When PtCo5TaTi (Pmm2, orthorhombic) is calculated with HSEsol, the cell volume (Z = 1) is 93.13 Å³.
When WTa5 (C2/m, monoclinic) is calculated with DFT (PBEsol), the cell volume (Z = 2) is 207.4 Å³ and the volume per atom is 17.28 Å³.